r²SCAN gives LaIn3S6 (space group No. 11) a vibrational free energy (50 K) of 33 meV/atom, a vibrational free energy (100 K) of 29 meV/atom, a vibrational free energy (200 K) of 10 meV/atom, a vibrational free energy (298 K) of -19 meV/atom, a vibrational free energy (600 K) of -151 meV/atom and a vibrational free energy (1000 K) of -386 meV/atom.
r²SCAN gives DyAg2In (space group Fm-3m) a vibrational free energy (50 K) of 16 meV/atom, a vibrational free energy (100 K) of 8 meV/atom, a vibrational free energy (200 K) of -24 meV/atom, a vibrational free energy (298 K) of -67 meV/atom, a vibrational free energy (600 K) of -245 meV/atom and a vibrational free energy (1000 K) of -540 meV/atom.
r2SCAN+rVV10 gives Nb2PS10 (space group No. 18) a vibrational free energy (50 K) of 51 meV/atom, a vibrational free energy (100 K) of 48 meV/atom, a vibrational free energy (200 K) of 35 meV/atom, a vibrational free energy (298 K) of 14 meV/atom, a vibrational free energy (600 K) of -92 meV/atom and a vibrational free energy (1000 K) of -289 meV/atom.
r²SCAN gives CaIn (space group No. 139) a vibrational free energy (50 K) of 21 meV/atom, a vibrational free energy (100 K) of 14 meV/atom, a vibrational free energy (200 K) of -12 meV/atom, a vibrational free energy (298 K) of -51 meV/atom, a vibrational free energy (600 K) of -212 meV/atom and a vibrational free energy (1000 K) of -486 meV/atom.
r²SCAN gives β-Ga2Se3 (space group Cc) a vibrational free energy (50 K) of 29 meV/atom, a vibrational free energy (100 K) of 24 meV/atom, a vibrational free energy (200 K) of 2 meV/atom, a vibrational free energy (298 K) of -30 meV/atom, a vibrational free energy (600 K) of -173 meV/atom and a vibrational free energy (1000 K) of -421 meV/atom.